RbPdAlF6 (Pnma) by DFT (r2SCAN) => constant-volume heat capacity (Cv, 50 K) 51.3 J/(mol K), constant-volume heat capacity (Cv, 100 K) 97.2 J/(mol K), constant-volume heat capacity (Cv, 200 K) 157.5 J/(mol K), constant-volume heat capacity (Cv, 298 K) 186.3 J/(mol K), constant-volume heat capacity (Cv, 600 K) 213.3 J/(mol K), constant-volume heat capacity (Cv, 1000 K) 220.5 J/(mol K)
tetragonal Gd2 Hf2 O5 S2 (I4/mmm) by DFT (r2SCAN) => constant-volume heat capacity (Cv, 50 K) 48 J/(mol K), constant-volume heat capacity (Cv, 100 K) 120 J/(mol K), constant-volume heat capacity (Cv, 200 K) 195 J/(mol K), constant-volume heat capacity (Cv, 298 K) 228 J/(mol K), constant-volume heat capacity (Cv, 600 K) 260 J/(mol K), constant-volume heat capacity (Cv, 1000 K) 268 J/(mol K)
LiBeN (P21/c) by DFT (r2SCAN) => constant-volume heat capacity (Cv, 50 K) 1.2 J/(mol K), constant-volume heat capacity (Cv, 100 K) 8.4 J/(mol K), constant-volume heat capacity (Cv, 200 K) 29.1 J/(mol K), constant-volume heat capacity (Cv, 298 K) 44.1 J/(mol K), constant-volume heat capacity (Cv, 600 K) 63.9 J/(mol K), constant-volume heat capacity (Cv, 1000 K) 70.5 J/(mol K)
triclinic C₂H₇N₄SBr (P1̄) by r2SCAN+rVV10 => constant-volume heat capacity (Cv, 50 K) 51 J/(mol K), constant-volume heat capacity (Cv, 100 K) 82 J/(mol K), constant-volume heat capacity (Cv, 200 K) 129 J/(mol K), constant-volume heat capacity (Cv, 298 K) 166 J/(mol K), constant-volume heat capacity (Cv, 600 K) 242 J/(mol K), constant-volume heat capacity (Cv, 1000 K) 291 J/(mol K)
tetragonal Au1 K1 Se2 (P4/mbm) by r2SCAN+rVV10 => constant-volume heat capacity (Cv, 50 K) 43.6 J/(mol K), constant-volume heat capacity (Cv, 100 K) 74.4 J/(mol K), constant-volume heat capacity (Cv, 200 K) 92.0 J/(mol K), constant-volume heat capacity (Cv, 298 K) 96.0 J/(mol K), constant-volume heat capacity (Cv, 600 K) 98.8 J/(mol K), constant-volume heat capacity (Cv, 1000 K) 99.6 J/(mol K)
tetragonal Ge1 Hf1 V1 (P4/nmm) by DFT (r2SCAN) => constant-volume heat capacity (Cv, 50 K) 15.6 J/(mol K), constant-volume heat capacity (Cv, 100 K) 41.7 J/(mol K), constant-volume heat capacity (Cv, 200 K) 63.0 J/(mol K), constant-volume heat capacity (Cv, 298 K) 69.0 J/(mol K), constant-volume heat capacity (Cv, 600 K) 73.2 J/(mol K), constant-volume heat capacity (Cv, 1000 K) 74.4 J/(mol K)
RbO3 (P21/c) by DFT (r2SCAN) => constant-volume heat capacity (Cv, 50 K) 37.2 J/(mol K), constant-volume heat capacity (Cv, 100 K) 60.4 J/(mol K), constant-volume heat capacity (Cv, 200 K) 73.2 J/(mol K), constant-volume heat capacity (Cv, 298 K) 80.4 J/(mol K), constant-volume heat capacity (Cv, 600 K) 92.0 J/(mol K), constant-volume heat capacity (Cv, 1000 K) 96.4 J/(mol K)
monoclinic Pt1 Se4 (P2₁/c) by r2SCAN+rVV10 => constant-volume heat capacity (Cv, 50 K) 42.0 J/(mol K), constant-volume heat capacity (Cv, 100 K) 84.5 J/(mol K), constant-volume heat capacity (Cv, 200 K) 111.5 J/(mol K), constant-volume heat capacity (Cv, 298 K) 118.5 J/(mol K), constant-volume heat capacity (Cv, 600 K) 123.0 J/(mol K), constant-volume heat capacity (Cv, 1000 K) 124.0 J/(mol K)
orthorhombic Cu2 Se3 Si1 (Cmc2₁) by DFT (r2SCAN) => constant-volume heat capacity (Cv, 50 K) 48.6 J/(mol K), constant-volume heat capacity (Cv, 100 K) 93.6 J/(mol K), constant-volume heat capacity (Cv, 200 K) 127.8 J/(mol K), constant-volume heat capacity (Cv, 298 K) 138.6 J/(mol K), constant-volume heat capacity (Cv, 600 K) 146.4 J/(mol K), constant-volume heat capacity (Cv, 1000 K) 148.8 J/(mol K)
orthorhombic barium zinc fluoride (BaZnF4) (Cmc2₁) by DFT (r2SCAN) => constant-volume heat capacity (Cv, 50 K) 34.8 J/(mol K), constant-volume heat capacity (Cv, 100 K) 78.0 J/(mol K), constant-volume heat capacity (Cv, 200 K) 120.0 J/(mol K), constant-volume heat capacity (Cv, 298 K) 134.4 J/(mol K), constant-volume heat capacity (Cv, 600 K) 145.2 J/(mol K), constant-volume heat capacity (Cv, 1000 K) 148.2 J/(mol K)
Co2HfAl (Fm-3m) by DFT (r2SCAN) => constant-volume heat capacity (Cv, 50 K) 15.6 J/(mol K), constant-volume heat capacity (Cv, 100 K) 50.0 J/(mol K), constant-volume heat capacity (Cv, 200 K) 81.6 J/(mol K), constant-volume heat capacity (Cv, 298 K) 90.8 J/(mol K), constant-volume heat capacity (Cv, 600 K) 97.6 J/(mol K), constant-volume heat capacity (Cv, 1000 K) 98.8 J/(mol K)
trigonal Cu1 O6 Sr1 Te1 (P312) by DFT (r2SCAN) => constant-volume heat capacity (Cv, 50 K) 27.9 J/(mol K), constant-volume heat capacity (Cv, 100 K) 70.2 J/(mol K), constant-volume heat capacity (Cv, 200 K) 133.2 J/(mol K), constant-volume heat capacity (Cv, 298 K) 169.2 J/(mol K), constant-volume heat capacity (Cv, 600 K) 207.0 J/(mol K), constant-volume heat capacity (Cv, 1000 K) 217.8 J/(mol K)
orthorhombic Co1 Cu1 Ge1 S4 (Imma) by DFT (r2SCAN) => constant-volume heat capacity (Cv, 50 K) 23.1 J/(mol K), constant-volume heat capacity (Cv, 100 K) 71.4 J/(mol K), constant-volume heat capacity (Cv, 200 K) 130.9 J/(mol K), constant-volume heat capacity (Cv, 298 K) 152.6 J/(mol K), constant-volume heat capacity (Cv, 600 K) 168.7 J/(mol K), constant-volume heat capacity (Cv, 1000 K) 172.2 J/(mol K)
monoclinic Ca2 Co1 F6 (P2₁/c) by r2SCAN+U => constant-volume heat capacity (Cv, 50 K) 32.4 J/(mol K), constant-volume heat capacity (Cv, 100 K) 93.6 J/(mol K), constant-volume heat capacity (Cv, 200 K) 167.4 J/(mol K), constant-volume heat capacity (Cv, 298 K) 194.4 J/(mol K), constant-volume heat capacity (Cv, 600 K) 216.0 J/(mol K), constant-volume heat capacity (Cv, 1000 K) 221.4 J/(mol K)
Sr3MgGe2O8 (C2/c) by DFT (r2SCAN) => constant-volume heat capacity (Cv, 50 K) 57 J/(mol K), constant-volume heat capacity (Cv, 100 K) 139 J/(mol K), constant-volume heat capacity (Cv, 200 K) 230 J/(mol K), constant-volume heat capacity (Cv, 298 K) 274 J/(mol K), constant-volume heat capacity (Cv, 600 K) 325 J/(mol K), constant-volume heat capacity (Cv, 1000 K) 340 J/(mol K)
Tl6TeO6 (R-3) by DFT (r2SCAN) => constant-volume heat capacity (Cv, 50 K) 138 J/(mol K), constant-volume heat capacity (Cv, 100 K) 192 J/(mol K), constant-volume heat capacity (Cv, 200 K) 255 J/(mol K), constant-volume heat capacity (Cv, 298 K) 285 J/(mol K), constant-volume heat capacity (Cv, 600 K) 313 J/(mol K), constant-volume heat capacity (Cv, 1000 K) 320 J/(mol K)
monoclinic Hg1 Mg1 Se2 (Cm) by r2SCAN+rVV10 => constant-volume heat capacity (Cv, 50 K) 42.8 J/(mol K), constant-volume heat capacity (Cv, 100 K) 70.0 J/(mol K), constant-volume heat capacity (Cv, 200 K) 89.6 J/(mol K), constant-volume heat capacity (Cv, 298 K) 94.8 J/(mol K), constant-volume heat capacity (Cv, 600 K) 98.4 J/(mol K), constant-volume heat capacity (Cv, 1000 K) 99.2 J/(mol K)
orthorhombic Co1 Fe1 O12 Ta4 (Cmmm) by r2SCAN+U => constant-volume heat capacity (Cv, 50 K) 54 J/(mol K), constant-volume heat capacity (Cv, 100 K) 142 J/(mol K), constant-volume heat capacity (Cv, 200 K) 272 J/(mol K), constant-volume heat capacity (Cv, 298 K) 342 J/(mol K), constant-volume heat capacity (Cv, 600 K) 416 J/(mol K), constant-volume heat capacity (Cv, 1000 K) 436 J/(mol K)
M-LiTa₃O₈ by DFT (r2SCAN) => constant-volume heat capacity (Cv, 50 K) 32 J/(mol K), constant-volume heat capacity (Cv, 100 K) 89 J/(mol K), constant-volume heat capacity (Cv, 200 K) 176 J/(mol K), constant-volume heat capacity (Cv, 298 K) 223 J/(mol K), constant-volume heat capacity (Cv, 600 K) 275 J/(mol K), constant-volume heat capacity (Cv, 1000 K) 290 J/(mol K)
orthorhombic Li3 Na1 Si6 (Pnma) by DFT (r2SCAN) => constant-volume heat capacity (Cv, 50 K) 29 J/(mol K), constant-volume heat capacity (Cv, 100 K) 95 J/(mol K), constant-volume heat capacity (Cv, 200 K) 180 J/(mol K), constant-volume heat capacity (Cv, 298 K) 213 J/(mol K), constant-volume heat capacity (Cv, 600 K) 239 J/(mol K), constant-volume heat capacity (Cv, 1000 K) 246 J/(mol K)
rhombohedral Cs4 F12 Ga2 K1 Li1 (R3̄m) by DFT (r2SCAN) => constant-volume heat capacity (Cv, 50 K) 150 J/(mol K), constant-volume heat capacity (Cv, 100 K) 266 J/(mol K), constant-volume heat capacity (Cv, 200 K) 390 J/(mol K), constant-volume heat capacity (Cv, 298 K) 440 J/(mol K), constant-volume heat capacity (Cv, 600 K) 482 J/(mol K), constant-volume heat capacity (Cv, 1000 K) 492 J/(mol K)
monoclinic Na1 O6 Si2 V1 (C2/c) by r2SCAN+U => constant-volume heat capacity (Cv, 50 K) 14 J/(mol K), constant-volume heat capacity (Cv, 100 K) 55 J/(mol K), constant-volume heat capacity (Cv, 200 K) 124 J/(mol K), constant-volume heat capacity (Cv, 298 K) 165 J/(mol K), constant-volume heat capacity (Cv, 600 K) 218 J/(mol K), constant-volume heat capacity (Cv, 1000 K) 237 J/(mol K)
rhombohedral Ce3 Li1 Na4 Se8 (R3̄m) by r2SCAN+rVV10 => constant-volume heat capacity (Cv, 50 K) 166 J/(mol K), constant-volume heat capacity (Cv, 100 K) 304 J/(mol K), constant-volume heat capacity (Cv, 200 K) 371 J/(mol K), constant-volume heat capacity (Cv, 298 K) 386 J/(mol K), constant-volume heat capacity (Cv, 600 K) 395 J/(mol K), constant-volume heat capacity (Cv, 1000 K) 398 J/(mol K)
L12 TaCo₃ by DFT (r2SCAN) => constant-volume heat capacity (Cv, 50 K) 18.0 J/(mol K), constant-volume heat capacity (Cv, 100 K) 55.2 J/(mol K), constant-volume heat capacity (Cv, 200 K) 84.4 J/(mol K), constant-volume heat capacity (Cv, 298 K) 92.4 J/(mol K), constant-volume heat capacity (Cv, 600 K) 98.0 J/(mol K), constant-volume heat capacity (Cv, 1000 K) 99.2 J/(mol K)
AgZn2F5 (Cmcm) by DFT (r2SCAN) => constant-volume heat capacity (Cv, 50 K) 46.4 J/(mol K), constant-volume heat capacity (Cv, 100 K) 100.0 J/(mol K), constant-volume heat capacity (Cv, 200 K) 156.0 J/(mol K), constant-volume heat capacity (Cv, 298 K) 176.8 J/(mol K), constant-volume heat capacity (Cv, 600 K) 193.6 J/(mol K), constant-volume heat capacity (Cv, 1000 K) 197.6 J/(mol K)
monoclinic Fe1 Mn2 O6 Sb1 (P2₁/c) by r2SCAN+U => constant-volume heat capacity (Cv, 50 K) 28 J/(mol K), constant-volume heat capacity (Cv, 100 K) 81 J/(mol K), constant-volume heat capacity (Cv, 200 K) 157 J/(mol K), constant-volume heat capacity (Cv, 298 K) 195 J/(mol K), constant-volume heat capacity (Cv, 600 K) 233 J/(mol K), constant-volume heat capacity (Cv, 1000 K) 243 J/(mol K)
PbFCl-type yttrium oxychloride (YOCl) by DFT (r2SCAN) => constant-volume heat capacity (Cv, 50 K) 13.8 J/(mol K), constant-volume heat capacity (Cv, 100 K) 34.2 J/(mol K), constant-volume heat capacity (Cv, 200 K) 55.2 J/(mol K), constant-volume heat capacity (Cv, 298 K) 63.9 J/(mol K), constant-volume heat capacity (Cv, 600 K) 71.7 J/(mol K), constant-volume heat capacity (Cv, 1000 K) 73.8 J/(mol K)
RbNbO3 (P-1) by DFT (r2SCAN) => constant-volume heat capacity (Cv, 50 K) 27.5 J/(mol K), constant-volume heat capacity (Cv, 100 K) 53.0 J/(mol K), constant-volume heat capacity (Cv, 200 K) 83.0 J/(mol K), constant-volume heat capacity (Cv, 298 K) 99.0 J/(mol K), constant-volume heat capacity (Cv, 600 K) 116.0 J/(mol K), constant-volume heat capacity (Cv, 1000 K) 121.5 J/(mol K)
orthorhombic Al9 Co3 Y2 (Cmcm) by DFT (r2SCAN) => constant-volume heat capacity (Cv, 50 K) 38 J/(mol K), constant-volume heat capacity (Cv, 100 K) 144 J/(mol K), constant-volume heat capacity (Cv, 200 K) 266 J/(mol K), constant-volume heat capacity (Cv, 298 K) 307 J/(mol K), constant-volume heat capacity (Cv, 600 K) 337 J/(mol K), constant-volume heat capacity (Cv, 1000 K) 344 J/(mol K)
triclinic B2 Ga1 Ni1 O6 (P1̄) by r2SCAN+U => constant-volume heat capacity (Cv, 50 K) 9 J/(mol K), constant-volume heat capacity (Cv, 100 K) 44 J/(mol K), constant-volume heat capacity (Cv, 200 K) 110 J/(mol K), constant-volume heat capacity (Cv, 298 K) 151 J/(mol K), constant-volume heat capacity (Cv, 600 K) 210 J/(mol K), constant-volume heat capacity (Cv, 1000 K) 233 J/(mol K)
monoclinic F5 Sr1 W1 (C2/c) by r2SCAN+U => constant-volume heat capacity (Cv, 50 K) 46.9 J/(mol K), constant-volume heat capacity (Cv, 100 K) 91.7 J/(mol K), constant-volume heat capacity (Cv, 200 K) 134.4 J/(mol K), constant-volume heat capacity (Cv, 298 K) 152.6 J/(mol K), constant-volume heat capacity (Cv, 600 K) 168.0 J/(mol K), constant-volume heat capacity (Cv, 1000 K) 172.2 J/(mol K)
trigonal Ba3 Co1 O9 Sb2 (P3̄m1) by r2SCAN+U => constant-volume heat capacity (Cv, 50 K) 58 J/(mol K), constant-volume heat capacity (Cv, 100 K) 154 J/(mol K), constant-volume heat capacity (Cv, 200 K) 261 J/(mol K), constant-volume heat capacity (Cv, 298 K) 309 J/(mol K), constant-volume heat capacity (Cv, 600 K) 354 J/(mol K), constant-volume heat capacity (Cv, 1000 K) 366 J/(mol K)